First-principles data

Crystal  Method  kn [GPa/nm]  Interlayer shear stiffness [GPa/nm]  Vertical distance between the layers' facing surface atoms [Å]
CuInP₂Se₆ bilayer  r2SCAN+rVV10  54.2  16.1  3.25